Formula; Symmetry; Method; Remark; Result
AlS; C2/m; r2SCAN+D3(BJ); -; unit cell volume (8 atoms) 174.8 Å³
Nb12Au3Al; Pmmm; r²SCAN; -; "unit cell volume 282.9 Å³; number of formula units Z 1"
CdCl6SbTl; P312; r2SCAN+rVV10; -; unit cell volume (Z = 1) 274.2 Å³
As; I-43d; GGA-PBE; -; unit cell volume (12 atoms) 235.4 Å³
Al4SbPAs2; Pm; r²SCAN; -; unit cell volume (8 atoms) 190.1 Å³
In2AlGaSb4; I-42m; PBE+D3(BJ); -; "unit cell volume 514.3 Å³; number of formula units Z 2"
yttrium platinum arsenide YPtAs; P6_3/mmc; GGA-PBE; -; unit cell volume (Z = 2) 123.7 Å³
Rh5MgAl4; P4/mmm; r2SCAN+SOC; -; "unit cell volume 134.8 Å³; number of atoms in the cell 10"
lead cobalt tungsten oxide Pb2CoWO6; C2/m; r2SCAN+U; -; "unit cell volume (20 atoms) 255.8 Å³; volume per atom 12.79 Å³"
19H-CSi; P3m1; PET-OMAD-S (machine-learned potential); -; unit cell volume (38 atoms) 393.6 Å³
Y4Ti3NiO12; P-1; GGA-PBE; not the ground state; "unit cell volume (20 atoms) 231.7 Å³; volume per atom 11.59 Å³"
Al4As3Ga2Sb3; Cm; PET-OMAD-S (machine-learned potential); -; unit cell volume (Z = 2) 617.1 Å³
BiF3P6; P-1; r2SCAN+rVV10; -; unit cell volume (Z = 8) 1397 Å³
hafnium titanium germanide HfTiGe2; Cmmm; PET-MAD-S 1.6 (machine-learned potential); -; "unit cell volume 137.2 Å³; number of formula units Z 2; volume per atom 17.15 Å³"
Co3FeNi4 intermetallic; Cm; PET-OMat-S (machine-learned potential); -; "unit cell volume 174.5 Å³; number of formula units Z 2"
Pt2Co4Pd intermetallic; R3m; EAM (force field); -; "unit cell volume (hexagonal axes) 271.7 Å³; number of formula units Z 3"
mercury zinc selenide Hg3ZnSe4; I-42m; SCAN+rVV10; -; unit cell volume (16 atoms) 431.9 Å³
PbSn; R-3m; HSE; -; unit cell volume (hexagonal axes, 24 atoms) 923.2 Å³
CsF6NaRbSc; P4/nmm; GGA-PBEsol; -; "unit cell volume 327.5 Å³; number of formula units Z 2"
calcium aluminum oxide Ca3Al2O6; R3; r²SCAN; -; "unit cell volume (hexagonal axes, 99 atoms) 1361 Å³; volume per atom 13.75 Å³"
zinc blende GaSb; -; GGA-PBE; -; unit cell volume (Z = 4) 240.1 Å³
barium nickel phosphide Ba2Ni3P3; Immm; GGA-PBEsol; -; "unit cell volume 628.9 Å³; number of atoms in the cell 32; volume per atom 19.65 Å³"
molybdenum iridium boride Mo2IrB2; Immm; r2SCAN+rVV10; -; unit cell volume (Z = 2) 112.1 Å³
cadmium zirconium oxide CdZrO3; R3c; GGA-PBEsol; -; "unit cell volume (hexagonal axes, 30 atoms) 386.1 Å³; volume per atom 12.87 Å³"
magnesium titanium rhenium nitride Mg4Ti15ReN20; P2/m; r²SCAN; -; "unit cell volume 381.2 Å³; number of formula units Z 1"
Al4C2Ge; R3m; r²SCAN; -; "unit cell volume (hexagonal axes) 301.2 Å³; number of atoms in the cell 21; volume per atom 14.34 Å³"
Ta4WMoAg2 intermetallic; Amm2; GGA-PBEsol; -; "unit cell volume 269.9 Å³; number of atoms in the cell 16"
AuScGa2 intermetallic; Fm-3m; GGA-PBE; -; "unit cell volume 287.0 Å³; number of formula units Z 4"
PdGe4; Ccce; r²SCAN; -; "unit cell volume 356.9 Å³; number of formula units Z 4"
AlAs4LiSi2; I-4; r²SCAN; -; "unit cell volume 345.6 Å³; number of atoms in the cell 16"
AsCsO6Te; P6_322; r²SCAN; -; unit cell volume (18 atoms) 301.3 Å³
Ti4MoAl5 intermetallic; C2/m; r²SCAN; -; "unit cell volume 315.2 Å³; number of atoms in the cell 20; volume per atom 15.76 Å³"